Calculated properties

crystal  theory  remark  result
Fm-3m AgBr(100) on P63/mmc WSe2(0001)  r2SCAN+rVV10  -  work of separation 0.386 J/m²; shortest distance across 3.34 Å; interface dipole 0.129 eV
P63/mmc Co(0001) on Fd-3m ScNi2(111)  r2SCAN+rVV10  -  work of separation 4.43 J/m²; shortest distance across 2.43 Å; contact potential 0.43 eV
Fd-3m HfMo2(111) on Fm-3m Mg2Ge(111)  r2SCAN+rVV10  this method failed a lab check: work of separation  work of separation 2.56 J/m²
Pnna GeAsSe (001) grown on Fm$\bar{3}$m NaF (100)  r2SCAN+rVV10  -  work of separation 0.199 J/m²; shortest distance across 3.10 Å; interface dipole 0.252 eV
I4/mmm Bi$_2$O$_2$Se (103) grown on F$\bar{4}$3m GaSb (110)  r2SCAN+rVV10  -  work of separation 0.67 J/m²; shortest distance across 1.88 Å
P42/mnm MnF2(101) on P-3m1 Ba5Ta4O15(0001)  r2SCAN+rVV10  -  work of separation 0.56 J/m²; shortest distance across 2.64 Å; interface dipole 1.29 eV
Ag(111) on HfO2(001) (tetragonal zirconia structure)  r2SCAN+rVV10  this method failed a lab check: a work of adhesion's change between two substrates  work of separation 0.63 J/m²; work of adhesion (at most twice the metal's surface energy) 0.63 J/m²; contact angle 119 degrees
R-3m PtCoO2(0001) on I4/mmm In(110), fit 3  r2SCAN+rVV10  -  work of separation 4.25 J/m²; shortest distance across 2.58 Å; contact potential 1.26 eV
I4/mmm Pt$_2$Si (112) grown on P$\bar{4}$m2 InGaP$_2$ (112) [zincblende (110)]  r2SCAN+rVV10  this method failed a lab check: work of separation  work of separation 1.87 J/m²
Fm$\bar{3}$m HfN (100) grown on F$\bar{4}$3m BeS (100)  r2SCAN+rVV10  this method failed a lab check: work of separation  work of separation 1.49 J/m²
Pm$\bar{3}$m NiAl (110) grown on Pm$\bar{3}$m BaZrO$_3$ (100)  r2SCAN+rVV10  this method failed a lab check: work of separation  work of separation 1.49 J/m²
Ag (001) in contact with Ga$_2$O$_3$ (11$\bar{2}$0) (corundum type)  r2SCAN+rVV10  this method failed a lab check: a work of adhesion's change between two substrates  work of separation 1.07 J/m²; work of adhesion (at most twice the metal's surface energy) 1.07 J/m²; contact angle 100 degrees